Mg3Fe2O5 (magnesium iron oxide) (space group P-1) by r²SCAN+U shifted to the HSE06 gap => long-wavelength refractive index 1.91, electronic contribution to the dielectric constant 3.64, refractive index n (λ = 589 nm) 1.95, zero-frequency electronic birefringence Δn(0) 0.051, birefringence at a wavelength of 589 nm 0.058, νd 28
potassium tetraamidozincate(110) slab (space group P-1), terminated by 2 H over H, from the bulk band edges by r²SCAN => E_vac − E_CBM 1.15 eV
CoIr3 (space group Imm2) by r²SCAN => absorption cross section per particle volume (C_abs/V) for a small sphere immersed in water, 400 to 700 nm 8.0 μm²/μm³, absorption cross section per particle volume (C_abs/V) for a small sphere immersed in water, 700 to 1350 nm 2.9 μm²/μm³
InBiTe2 (indium bismuth telluride) (space group R-3m) by GAM (remark: doubtful: the gap is so narrow that the bands may be crossed or inverted) => theoretical minimum direct energy gap 0.202 eV
Tl2AgPaS4 (thallium silver protactinium sulfide) (space group P2/m) by r²SCAN+rVV10 => effective mass of holes in a direction inclined at 16° to [10−1] 0.32 m0, hole effective mass along the b axis 0.68 m0, effective mass of holes in a direction inclined at 4° to [101] 0.95 m0
intermetallic HfTi2Nb (space group P4/mmm) by r²SCAN => hafnium electric field gradient (Vzz) -6.69 ×10²¹ V/m², EFG asymmetry parameter η at the Hf site 0.00, magnitude of CQ(Hf) 545 MHz, Hf NQR frequency ν_NQR (highest line) 117 MHz, titanium electric field gradient (Vzz) 0.60 ×10²¹ V/m², EFG asymmetry parameter η at the Ti site 0.00
AuSbOS (space group P21) by r²SCAN shifted to the HSE06 gap => optical absorption edge at 1 μm⁻¹ (direct transitions only) 2.79 eV, theoretical absorption onset relative to the band gap 0.00 eV, optical absorption edge at 10 μm⁻¹ (direct transitions only) 3.38 eV, α at 589 nm (direct transitions only) 0.00 per μm, ideal solar conversion efficiency of a 0.5 micron thick PV cell without phonon-assisted absorption 7.0 %
Ag2ZnO4 (silver zinc oxide) (space group I41/a), O vacancy by HSE06 (remark: The perfect crystal gains by a distortion that a defect or a carrier set off in another calculation, so it is probably unstable at 0 K, and these numbers are for the undistorted form) => ε(+2/+1) − Ev 0.54 eV, Ec − ε(+2/+1) 1.64 eV, ε(+1/0) − Ev 0.95 eV, Ec − ε(+1/0) 1.23 eV, ε(0/−1) − Ev 1.20 eV, Ec − ε(0/−1) 0.98 eV